| crystal | space group | theory | calculated band gap [eV] |
|---|---|---|---|
| orthorhombic bismuth ferrite | - | HSE06 | 2.93 |
| cubic ScCdPd4 | F-43m, #216 | PBEsol | 0.00 |
| triclinic C9H6O8Pb2 | P-1, #2 | HSE06 | 4.14 |
| orthorhombic Na2PtTe2 | Cmc2_1, #36 | r²SCAN+rVV10 | 0.93 |